Computed values

BiCu24As7S32 [P-42m]
functional: r2SCANh
volume of the unit cell (64 atoms): 1174 Å³

WMo5 [Cmmm]
functional: optB88-vdW
unit-cell volume: 191.8 Å³
number of formula units Z: 2
volume per atom: 15.99 Å³

Cu2Pd3Te4 [Fd-3m]
functional: r2SCAN+rVV10
unit cell volume (Z = 8): 1494 Å³
volume per atom: 20.75 Å³

VSb3Rh12 [Im-3m]
functional: r²SCAN
volume of the unit cell: 471.7 Å³
number of formula units Z: 2

BVO (BiVO4) [P-4m2]
functional: GGA-PBE
conventional cell volume (Z = 1): 74.20 Å³

orthorhombic distrontium germanide
functional: r²SCAN
volume of the conventional unit cell: 404.2 Å³
number of atoms in the cell: 12

Zn2SeTe [P3m1]
functional: LDA
volume of the unit cell: 96.32 Å³
number of formula units Z: 1
volume per atom: 24.08 Å³

Cs2WO2Cl4 [Imm2]
functional: r²SCAN
volume of the unit cell (Z = 2): 519.8 Å³
volume per atom: 28.88 Å³